r2SCAN meta-GGA gives V₃AlMgN₅ [P3m1] a site magnetic moment (max.) of 0.20 μ_B, a magnetization of 0.07 T, a magnitude of the spin polarisation of the Fermi-level density of states of 59 % and an energy of the lowest non-ferromagnetic order relative to the ferromagnetic state of 1 meV per magnetic atom.